Computed values

r²SCAN+rVV10 predicts that MoOCl2 (#12) has a density of 4.01 g/cm³, an energy above competing phases of -15 meV/atom, a cohesive energy of 4.44 eV/atom and a states at Fermi level of 0.28 per eV per atom. In the lab, MoOCl2 (C2/m) shows a density of 3.9 g/cm³ (monoclinic).